DFT results

At the DFT (PBEsol) level, Ta2Os5GeB2 (space group P4/mbm) shows a unit cell volume (20 atoms) of 257.2 Å³. According to hybrid DFT (HSE06), ScPtCuZn (space group F-43m) has a unit cell volume (16 atoms) of 249.4 Å³ and a volume per atom of 15.59 Å³. At the r²SCAN+SOC level, WC-type ZrSe (space group P-6m2) shows a unit cell volume (Z = 1) of 40.24 Å³ and a volume per atom of 20.12 Å³. According to r²SCAN+U, Cs3MnF6 (space group I4/mmm) has a unit cell volume of 424.6 Å³ and a number of formula units Z of 2. At the DFT (r2SCAN) level, Sr4Pt3Cu (space group Pmm2) shows a unit cell volume of 213.8 Å³ and a number of atoms in the cell of 8. At the r²SCAN+rVV10 level, orthorhombic In2AsP (space group Cmmm) shows a unit cell volume of 451.4 Å³, a number of formula units Z of 4 and a volume per atom of 28.21 Å³. According to DFT (r2SCAN), rhombohedral ErNi3Al9 (space group R32) has a unit cell volume (hexagonal axes, Z = 6) of 1228 Å³. According to DFT (r2SCAN), B-type Ho2O3 has a unit cell volume of 403.5 Å³ and a number of formula units Z of 6. At the DFT (PBE) level, monoclinic CrMnSi2 (space group P21) shows a unit cell volume of 95.36 Å³ and a number of formula units Z of 2. According to r²SCAN+rVV10, monoclinic VS3 (space group P21/m) has a unit cell volume of 142.5 Å³, a number of formula units Z of 2 and a volume per atom of 17.81 Å³. According to r²SCAN+rVV10, triclinic ClO2F (space group P-1) has a unit cell volume (Z = 2) of 121.6 Å³ and a volume per atom of 15.20 Å³. According to DFT (r2SCAN), L12 FeNi3 (space group Pm-3m) has a unit cell volume of 43.40 Å³ and a number of formula units Z of 1. At the WC level, L12 LaPd3 (space group Pm-3m) shows a unit cell volume (4 atoms) of 72.53 Å³ and a volume per atom of 18.13 Å³. According to DFT (r2SCAN), orthorhombic Au3Ga2B (space group Pmm2) has a unit cell volume of 98.02 Å³ and a number of formula units Z of 1. At the DFT (LDA) level, monoclinic HfOI2 (space group Cm) shows a unit cell volume (8 atoms) of 180.5 Å³. At the DFT (r2SCAN) level, Heusler ScCu2Ga shows a unit cell volume (Z = 4) of 232.1 Å³.